Calculated properties

trigonal MoTa2Se4S2 [P3m1] by r²SCAN+rVV10 -> energy above hull 74 meV/atom, cohesive energy 5.30 eV/atom, states at Fermi level 0.28 per eV per atom, unenhanced Sommerfeld coefficient 5.85 mJ/(mol K²), density 7.20 g/cm³, formation energy with spin-orbit coupling -0.896 eV/atom
cubic Ti3AlN (titanium aluminum nitride) [Pm-3m] by PBEsol+DMFT -> electronic heat capacity coefficient γ 11.960 mJ/(mol K²)
monoclinic Ag2Y2Se3S [Cm] by r²SCAN -> vibrational entropy (50 K) 52.8 J/(mol K), vibrational entropy (100 K) 133.6 J/(mol K), vibrational entropy (200 K) 249.6 J/(mol K), vibrational entropy (298 K) 324.8 J/(mol K), vibrational entropy (600 K) 461.6 J/(mol K), vibrational entropy (1000 K) 562.4 J/(mol K)
orthorhombic intermetallic KGa [Pnma] by r²SCAN -> energy above hull 74 meV/atom, cohesive energy 1.96 eV/atom, states at Fermi level 0.27 per eV per atom, unenhanced Sommerfeld coefficient 1.26 mJ/(mol K²), density 2.52 g/cm³
orthorhombic intermetallic La2Rh5Ga4 [Fmmm] by r²SCAN -> energy above hull 35 meV/atom, cohesive energy 5.07 eV/atom, states at Fermi level 0.41 per eV per atom, unenhanced Sommerfeld coefficient 10.6 mJ/(mol K²), density 8.70 g/cm³
orthorhombic Y3AlSi2 (yttrium aluminum silicide) [Pnma] by r²SCAN -> energy above hull 64 meV/atom, cohesive energy 4.94 eV/atom, states at Fermi level 0.44 per eV per atom, unenhanced Sommerfeld coefficient 6.24 mJ/(mol K²), density 4.20 g/cm³
hexagonal YMo2B6 (yttrium molybdenum boride) [P6/mmm] by PBEsol+DMFT -> electronic heat capacity coefficient γ 12.960 mJ/(mol K²)
fcc cerium by r²SCAN -> electron phonon coupling lambda 0.25, superconducting temperature 0.00 K, superconducting temperature anisotropic 0.00 K, Sommerfeld coefficient with phonon enhancement 4.5 mJ/(K² mol of formula units), states of both spins at Fermi level 1.53 per eV per atom, plasma energy 4.6 eV [expt.: Ce (alpha, Fm-3m): Sommerfeld coefficient 12.8 mJ/(mol K²) (low-temperature heat capacity)]
doubly substituted Ni3Sn (Ni → Ag at 7 of 18 Ni sites, Sn → Pb at 2 of 6 Sn sites) by r²SCAN (remark: it fails the test of stability) -> volume change on forming from the elements -10.13 %, heat of formation 0.0787 eV/atom, energy above competing phases 0.1895 eV/atom
trigonal intermetallic Rh2In3 [P-3m1], pressurized to 16 GPa by PBEsol+DMFT -> electronic heat capacity coefficient γ 7.360 mJ/(mol K²)
tetragonal intermetallic Cr2Ga [I4/mmm] by PBEsol+DMFT -> electronic heat capacity coefficient γ 8.946 mJ/(mol K²)
tetragonal intermetallic LiIrSn4 [I4/mcm] by r²SCAN -> energy above hull 0.0 meV/atom, cohesive energy 3.91 eV/atom, states at Fermi level 0.20 per eV per atom, unenhanced Sommerfeld coefficient 2.88 mJ/(mol K²), density 8.96 g/cm³, formation energy with spin-orbit coupling -0.273 eV/atom
V3NbAl2N2 [P3m1], -1.5% biaxial strain in the (11-20) plane by PBEsol+DMFT -> electronic heat capacity coefficient γ 12.568 mJ/(mol K²)
monoclinic intermetallic Co4PtNi8 [C2/m] by PBEsol+DMFT -> electronic heat capacity coefficient γ 300.2 mJ/(mol K²)
Y4HfCo5 [P4/mmm] by r²SCAN -> energy above hull 30 meV/atom, cohesive energy 4.79 eV/atom, states at Fermi level 0.41 per eV per atom, unenhanced Sommerfeld coefficient 9.8 mJ/(mol K²), density 7.41 g/cm³, formation energy with spin-orbit coupling -0.149 eV/atom
tetragonal intermetallic ZrCrIr6 [P4/mmm], same cell size and shape as TaCrIr6 by PBEsol+DMFT -> electronic heat capacity coefficient γ 19.352 mJ/(mol K²)
tetragonal intermetallic Ni9Cu2Ga [P4/mmm] by r²SCAN -> energy above hull 42 meV/atom, cohesive energy 4.43 eV/atom, states at Fermi level 0.74 per eV per atom, unenhanced Sommerfeld coefficient 20.9 mJ/(mol K²), density 9.27 g/cm³
trigonal WHfNbO6 (tungsten hafnium niobium oxide) [P312], same cell size and shape as WHfTiO6 by PBEsol+DMFT -> electronic heat capacity coefficient γ 29.097 mJ/(mol K²)
orthorhombic intermetallic YGa6Al5 [Cmmm] by r²SCAN -> energy above hull 141 meV/atom, cohesive energy 3.32 eV/atom, states at Fermi level 0.40 per eV per atom, unenhanced Sommerfeld coefficient 11.2 mJ/(mol K²), density 5.03 g/cm³
monoclinic intermetallic Sc2Rh2Zn [C2/c] by r²SCAN -> energy above hull 137 meV/atom, cohesive energy 4.86 eV/atom, states at Fermi level 0.54 per eV per atom, unenhanced Sommerfeld coefficient 6.35 mJ/(mol K²), density 6.92 g/cm³
orthorhombic PbBaSi2O6 [Cmcm] by r²SCAN -> vibrational entropy (50 K) 29 J/(mol K), vibrational entropy (100 K) 77 J/(mol K), vibrational entropy (200 K) 158 J/(mol K), vibrational entropy (298 K) 222 J/(mol K), vibrational entropy (600 K) 363 J/(mol K), vibrational entropy (1000 K) 481 J/(mol K)
tetragonal V2Se (vanadium selenide) [P4/nmm], freestanding sheet, 2-layer stack by PBEsol+DMFT -> electronic heat capacity coefficient γ 7.995 mJ/(mol K²)
hexagonal NbIrP (niobium iridium phosphide) [P-62m] by PBEsol+DMFT -> electronic heat capacity coefficient γ 5.688 mJ/(mol K²)
tetragonal intermetallic Ti2Mo [I4/mmm] by PBEsol+DMFT -> electronic heat capacity coefficient γ 14.634 mJ/(mol K²)
anti-ThCr2Si2-type BiGd2O2 by r²SCAN -> vibrational entropy (50 K) 27.0 J/(mol K), vibrational entropy (100 K) 64.0 J/(mol K), vibrational entropy (200 K) 120.0 J/(mol K), vibrational entropy (298 K) 161.0 J/(mol K), vibrational entropy (600 K) 241.5 J/(mol K), vibrational entropy (1000 K) 303.5 J/(mol K)
Sr3PdP4 [Immm] by r²SCAN -> energy above hull 38 meV/atom, cohesive energy 3.95 eV/atom, states at Fermi level 0.19 per eV per atom, unenhanced Sommerfeld coefficient 3.52 mJ/(mol K²), density 4.16 g/cm³
tetragonal TiPd5P (titanium palladium phosphide) [P4/mmm] by PBEsol+DMFT -> electronic heat capacity coefficient γ 8.729 mJ/(mol K²)
double perovskite LiBa2ReO6 [Fm-3m] by a learned potential, quasi-harmonic to first order, at constant pressure, on a structure that the potential relaxed and DFT didn't -> heat capacity at constant pressure at 300 K by a learned potential 205 J/(mol K)
SrLaAg2 [Fm-3m] by r²SCAN -> energy above hull 34 meV/atom, cohesive energy 3.11 eV/atom, states at Fermi level 0.80 per eV per atom, unenhanced Sommerfeld coefficient 7.52 mJ/(mol K²), density 6.50 g/cm³
monoclinic Ag3BiCd2O6 (silver bismuth cadmium oxide) [C2/m] by r²SCAN -> volume at 300 K 15.85 Å³/atom, density at 300 K 7.45 g/cm³, static bulk modulus 96 GPa, bulk modulus at 0 K 94 GPa, bulk modulus at 300 K 93 GPa, heat capacity at constant pressure at 300 K 256 J/(mol K)
orthorhombic intermetallic Y2Ni2Al [Immm] by r²SCAN, quasi-harmonic to first order, at constant pressure, with the electrons' part, if any -> heat capacity at constant pressure at 300 K by r2SCAN 123.0 J/(mol K)
orthorhombic Tl2GeO3 [Cmc21] by r²SCAN+rVV10 -> vibrational entropy (50 K) 40.2 J/(mol K), vibrational entropy (100 K) 85.8 J/(mol K), vibrational entropy (200 K) 151.8 J/(mol K), vibrational entropy (298 K) 198.0 J/(mol K), vibrational entropy (600 K) 291.6 J/(mol K), vibrational entropy (1000 K) 365.4 J/(mol K)